Calculated properties

| crystal | space group | method | remark | net magnetization [Bohr magnetons per atom] |
|---|---|---|---|---|
| LuMgNiIn4 | P4/mmm | DFT-r2SCAN | - | 0.00 |
| Tl3CS3Cl | R3m, #160 | r2SCAN+rVV10 | - | 0.00 |
| LiC8 | R3m, #160 | r2SCAN+rVV10 | - | 0.00 |
| NaYGeO4 | Cmcm, #63 | DFT-PBE | - | 0.00 |
| K4Cu5O10 | Fmmm, #69 | DFT-r2SCAN | - | 0.05 |
| K2NaCu3As2 | R-3m | DFT-r2SCAN | - | 0.00 |
| AgHgNO3 | Imm2, #44 | HSE06+D3 | - | 0.00 |
| Fe2CoB | I-4, #82 | DFT-r2SCAN | - | 1.59 |
| TiTaB4 | Immm | DFT-r2SCAN | - | 0.00 |
| Cu2Al3 | P-3m1, #164 | r2SCAN+rVV10 | - | 0.00 |
| Rb3V5O14 | P31m, #157 | DFT-r2SCAN | - | 0.00 |
| SrSmO(BO3) | Amm2, #38 | DFT-PBEsol | 4f moments left out | 0.00 |
| Na3WO3F3 | R3, #146 | DFT-r2SCAN | - | 0.00 |
| Rb2MnGeCl6 | Fm-3m, #225 | DFT-r2SCAN | - | 0.00 |
| ordered TlI1.5Br0.5 | Cmcm, #63 | r2SCAN+rVV10 | - | 0.00 |
| yavapaiite-type BaGe(PO4)2 | C2/m, #12 | DFT-r2SCAN | - | 0.00 |
| La2LuAl | Cmcm, #63 | DFT-r2SCAN | - | 0.00 |
| Tb2W2C3 | C2/m, #12 | DFT-r2SCAN | 4f moments left out | 0.00 |
| PbSnF6 | R-3, #148 | DFT-r2SCAN | - | 0.00 |
| CsVO3 | Imma | DFT-r2SCAN | - | 0.00 |
| Li2MgTiO4 | I4/mmm, #139 | DFT-r2SCAN | - | 0.00 |
| Ruddlesden-Popper Sr2TiO4 | I4/mmm | r2SCAN+rVV10 | - | 0.00 |
| Rb2Mg2HF5 | P4/mmm, #123 | DFT-r2SCAN | - | 0.00 |
| YBiS3 | Pnma | r2SCAN+D4 | - | 0.00 |